formula, symmetry, method, result
monoclinic CdCuAgSiS₄, Pc, r2SCAN, conventional cell volume 329.1 Å³; number of atoms in the cell 16; volume per atom 20.57 Å³
orthorhombic Ga₃AuZr₂, Fmmm, r2SCAN, conventional cell volume (Z = 8) 858.2 Å³
orthorhombic Nb₃TaN₄, Pmm2, PBE, conventional cell volume 87.59 Å³; number of formula units Z 1
rhombohedral NbTi₂PbO₆, R32, SevenNet-0 (machine-learned potential), "conventional cell volume (hexagonal axes, Z = 3) 353.6 Å³; volume per atom 11.79 Å³"